Simulation summary

amorphous Ga2O3, tantalum replacing gallium
functional: HSE06
remark: this method missed its lab check; a learned potential made the glass
σ[ε_vert(+1→+2) − E_VBM] over sites: 0.26 eV
σ[ε_vert(0→+1) − E_VBM] over sites: 0.54 eV

amorphous Ta2O5, chromium replacing tantalum
functional: HSE06
remark: this method missed its lab check; a learned potential made the glass
σ[ε_vert(+1→0) − E_VBM] over sites: 0.53 eV
σ[ε_vert(0→-1) − E_VBM] over sites: 0.36 eV
σ[ε_vert(-1→0) − E_VBM] over sites: 0.17 eV
σ[ε_vert(-1→-2) − E_VBM] over sites: 0.56 eV
σ[ε_vert(-2→-1) − E_VBM] over sites: 0.36 eV
σ[ε_vert(-3→-2) − E_VBM] over sites: 0.41 eV

amorphous InGaZnO4, platinum interstitial
functional: HSE06
remark: this method missed its lab check; a learned potential made the glass; often inside a band
σ[ε_vert(+2→+3) − E_VBM] over sites: 0.17 eV

amorphous HfO2, lanthanum replacing hafnium
functional: HSE06
remark: this method missed its lab check; a learned potential made the glass; only 3 of 6 sites gave a value
σ[ε_vert(0→-1) − E_VBM] over sites: 0.18 eV

amorphous TiO2, zirconium replacing titanium
functional: HSE06
remark: this method missed its lab check; a learned potential made the glass
σ[ε_vert(+1→0) − E_VBM] over sites: 0.28 eV

amorphous HfSiO4, Fe on Hf's site
functional: HSE06
remark: this method missed its lab check; a learned potential made the glass
σ[ε_vert(+1→0) − E_VBM] over sites: 0.81 eV
σ[ε_vert(0→-1) − E_VBM] over sites: 0.37 eV
σ[ε_vert(-1→-2) − E_VBM] over sites: 0.36 eV
σ[ε_vert(-2→-1) − E_VBM] over sites: 0.68 eV
σ[ε_vert(-3→-2) − E_VBM] over sites: 0.70 eV

amorphous Al2HfO5, oxygen self-interstitial
functional: HSE06
remark: this method missed its lab check; a learned potential made the glass; only 3 of 6 sites gave a value
σ[ε_vert(+1→0) − E_VBM] over sites: 0.17 eV

amorphous GeO2, nitrogen replacing oxygen
functional: HSE06
remark: this method missed its lab check; a learned potential made the glass; often inside a band
σ[ε_vert(0→+1) − E_VBM] over sites: 0.09 eV